DFT results

r2SCAN predicts that HfZrGe2O8 (No. 119) has an electron polaron coupling constant α of 1.82, a conduction-band polaron binding energy of 135 meV, an electron-polaron mass m_pol of 0.78 mₑ, a hole–LO-phonon Fröhlich coupling αh of 4.32, a hole polaron stabilization energy of 332 meV and an average ħω_LO of 72 meV.
r2SCAN gives HgZnO2 (No. 166) an electron polaron coupling constant α of 0.776, a conduction-band polaron binding energy of 38 meV, an electron-polaron mass m_pol of 0.41 mₑ and an average ħω_LO of 50 meV.
r2SCAN predicts that Sr2YAg5S6 (No. 12) has an electron polaron coupling constant α of 1.35, a conduction-band polaron binding energy of 39 meV, an electron-polaron mass m_pol of 0.59 mₑ and an average ħω_LO of 28 meV.
r2SCAN predicts that IrS2 (No. 62) has an electron polaron coupling constant α of 0.125, a conduction-band polaron binding energy of 4.6 meV, an electron-polaron mass m_pol of 1.2 mₑ, a hole–LO-phonon Fröhlich coupling αh of 0.125, a hole polaron stabilization energy of 4.6 meV and an effective mass of the hole polaron of 1.1 mₑ.
r2SCAN predicts that RbC2N7O6 (No. 2) has an electron polaron coupling constant α of 16.7, a hole–LO-phonon Fröhlich coupling αh of 21.3 and an average ħω_LO of 18 meV.
r2SCAN predicts that strontium sulfoapatite (Sr10(PO4)6S) has an electron polaron coupling constant α of 4.86, a conduction-band polaron binding energy of 206 meV, an electron-polaron mass m_pol of 3.2 mₑ, a hole–LO-phonon Fröhlich coupling αh of 15.6 and an average ħω_LO of 40 meV.
r2SCAN predicts that Sr2Sn (No. 62) has an electron polaron coupling constant α of 0.520, a conduction-band polaron binding energy of 7.7 meV, an electron-polaron mass m_pol of 0.25 mₑ, a hole–LO-phonon Fröhlich coupling αh of 0.774, a hole polaron stabilization energy of 12 meV and an effective mass of the hole polaron of 0.46 mₑ.
r2SCAN predicts that CaH2P2O7 (No. 15) has an electron polaron coupling constant α of 2.77, a conduction-band polaron binding energy of 195 meV, an electron-polaron mass m_pol of 0.93 mₑ and an average ħω_LO of 68 meV.
r2SCAN gives BaSrBiSbO6 (No. 2) an electron polaron coupling constant α of 1.78, a conduction-band polaron binding energy of 103 meV, an electron-polaron mass m_pol of 0.57 mₑ, a hole–LO-phonon Fröhlich coupling αh of 2.90, a hole polaron stabilization energy of 171 meV and an effective mass of the hole polaron of 2.0 mₑ.
r2SCAN predicts that Cu3NbTeSe3 (No. 160) has an electron polaron coupling constant α of 0.118, a conduction-band polaron binding energy of 3.4 meV, an electron-polaron mass m_pol of 1.1 mₑ, a hole–LO-phonon Fröhlich coupling αh of 0.087, a hole polaron stabilization energy of 2.5 meV and an effective mass of the hole polaron of 0.63 mₑ.
r²SCAN+rVV10 and r²SCAN predicts that BaPdTe (No. 109) has an electron polaron coupling constant α of 0.426, a conduction-band polaron binding energy of 6.0 meV, an electron-polaron mass m_pol of 0.17 mₑ and an average ħω_LO of 14 meV.
r²SCAN+rVV10 and r²SCAN gives AgMg2InSe4 (No. 8) an electron polaron coupling constant α of 0.536, a conduction-band polaron binding energy of 14 meV, an electron-polaron mass m_pol of 0.16 mₑ and an average ħω_LO of 26 meV.
r²SCAN+rVV10 and r²SCAN predicts that Cu2SO4 (Fddd) has an electron polaron coupling constant α of 2.68, a conduction-band polaron binding energy of 102 meV, an electron-polaron mass m_pol of 1.4 mₑ and an average ħω_LO of 38 meV.
r²SCAN+rVV10 and r²SCAN predicts that AuS (No. 12) has an electron polaron coupling constant α of 0.054, a conduction-band polaron binding energy of 1.9 meV, an electron-polaron mass m_pol of 0.34 mₑ and an average ħω_LO of 36 meV.
r²SCAN+rVV10 and r²SCAN predicts that Rb6HgSe4 (P63mc) has an electron polaron coupling constant α of 1.92, a conduction-band polaron binding energy of 35 meV, an electron-polaron mass m_pol of 0.45 mₑ, a hole–LO-phonon Fröhlich coupling αh of 5.73 and an average ħω_LO of 18 meV.
r²SCAN+rVV10 and r²SCAN gives ZnInGaSe4 (No. 82) an electron polaron coupling constant α of 0.393, a conduction-band polaron binding energy of 11 meV, an electron-polaron mass m_pol of 0.16 mₑ, a hole–LO-phonon Fröhlich coupling αh of 0.802 and a hole polaron stabilization energy of 22 meV.
r2SCAN gives perovskite BaSnO3 an electron polaron coupling constant α of 1.21, a conduction-band polaron binding energy of 72 meV, an electron-polaron mass m_pol of 0.24 mₑ, a hole–LO-phonon Fröhlich coupling αh of 3.54, a hole polaron stabilization energy of 217 meV and an effective mass of the hole polaron of 4.2 mₑ.
r2SCAN gives Rb4Mg3H10 (No. 64) an electron polaron coupling constant α of 2.27, a conduction-band polaron binding energy of 189 meV, an electron-polaron mass m_pol of 0.88 mₑ, a hole–LO-phonon Fröhlich coupling αh of 4.40, a hole polaron stabilization energy of 381 meV and an average ħω_LO of 80 meV.
r2SCAN predicts that BaGeTeO6 (No. 149) has an electron polaron coupling constant α of 2.50, a conduction-band polaron binding energy of 134 meV, an electron-polaron mass m_pol of 0.82 mₑ, a hole–LO-phonon Fröhlich coupling αh of 8.20 and an average ħω_LO of 52 meV.
r2SCAN predicts that GaO (Immm) has an electron polaron coupling constant α of 1.21, a conduction-band polaron binding energy of 78 meV, an electron-polaron mass m_pol of 0.37 mₑ, a hole–LO-phonon Fröhlich coupling αh of 2.14, a hole polaron stabilization energy of 142 meV and an effective mass of the hole polaron of 1.1 mₑ.
r2SCAN predicts that stillwellite-type PrGeBO5 (No. 144) has an electron polaron coupling constant α of 2.19, a conduction-band polaron binding energy of 142 meV, an electron-polaron mass m_pol of 0.80 mₑ, a hole–LO-phonon Fröhlich coupling αh of 7.61 and an average ħω_LO of 63 meV.
r2SCAN predicts that Rb2SiF6 (No. 225) has an electron polaron coupling constant α of 5.11, a conduction-band polaron binding energy of 179 meV, an electron-polaron mass m_pol of 2.2 mₑ, a hole–LO-phonon Fröhlich coupling αh of 25.1 and an average ħω_LO of 32 meV.
r2SCAN predicts that Cs2Li3GaO4 (No. 72) has an electron polaron coupling constant α of 3.22, a conduction-band polaron binding energy of 124 meV, an electron-polaron mass m_pol of 0.90 mₑ and an average ħω_LO of 37 meV.
r²SCAN+rVV10 and r²SCAN predicts that PNF2 (Cmc21) has an electron polaron coupling constant α of 1.32, a conduction-band polaron binding energy of 140 meV, an electron-polaron mass m_pol of 0.73 mₑ and an average ħω_LO of 104 meV.